NaSnSi3P4 (C2/m)
functional: r²SCAN+rVV10
unit cell volume (36 atoms): 799.6 Å³

Sr2LaBiO6 (P21/c)
functional: r2SCAN
unit cell volume (Z = 2): 317.8 Å³

Sc2C (Pnnm)
functional: MS-B86bl
unit cell volume (6 atoms): 104.3 Å³

CsRu2Se3 (Cmcm)
functional: r²SCANh
unit cell volume: 670.1 Å³
number of atoms in the cell: 24

Mo3WO12 (Cm)
functional: vdW-DF
unit cell volume (32 atoms): 473.4 Å³

CaGa2Br5Cl (P2_12_12_1)
functional: r²SCAN+rVV10
unit cell volume: 1043 Å³
number of atoms in the cell: 36
volume per atom: 28.97 Å³

RuPdSi (F-43m)
functional: PET-OMAD-S (machine-learned potential)
unit cell volume: 174.4 Å³
number of atoms in the cell: 12
volume per atom: 14.54 Å³

LaFeMoC2 (I-4m2)
functional: HSEsol
unit cell volume (10 atoms): 131.4 Å³

HfTiSnS6 (R-3)
functional: HSE06+D3
unit cell volume (hexagonal axes): 1194 Å³
number of atoms in the cell: 54

Sr(OH)2 (Pnma)
functional: vdW-DF2
unit cell volume: 252.2 Å³
number of atoms in the cell: 20

Y4Ru3Au (P4/mmm)
functional: r2SCAN
unit cell volume: 163.0 Å³
number of formula units Z: 1
volume per atom: 20.38 Å³

H2PbO2 (Cm)
functional: PBEsol
unit cell volume: 233.1 Å³
number of atoms in the cell: 20

CdGeMg2O4 (Pmm2)
functional: rev-vdW-DF2
unit cell volume: 113.1 Å³
number of formula units Z: 1
volume per atom: 14.13 Å³

hexagonal Gd2O3 (P-3m1)
functional: SevenNet-0 (machine-learned potential)
unit cell volume (5 atoms): 72.32 Å³

LiSrMgGaSe4 (I-4)
functional: r2SCAN
unit cell volume: 397.3 Å³
number of atoms in the cell: 16

Mg4Zn12TeS15 (R3m)
functional: r2SCAN
unit cell volume (hexagonal axes): 1997 Å³
number of formula units Z: 3
volume per atom: 20.80 Å³